Simulation summary

- rhombohedral BiInSe3 in No. 160, tin substitutional on indium: r2SCAN+rVV10 with HSE06 band edges ε(+1/0) − E_v 0.77 eV, donor ionization energy (+1/0) 0.45 eV, acceptor ionization energy (0/-1) 0.81 eV, E_c − ε(0/-1) 0.41 eV
- orthorhombic As3CuGe2 in No. 44: r²SCAN imaginary dielectric function ε_2 (interband only) at 3 eV 16, imaginary dielectric function ε_2 (interband only) at 5 eV 15
- Ta2WMo2Si3 in Ibam: r²SCAN Si 3p orbital occupancy per atom 2.8, centroid of the occupied Si 3p PDOS (E_F = 0) -4.38 eV
- orthorhombic PtSnTe in No. 29: HSE06 with spin-orbit coupling calculated energy band gap 0.16 eV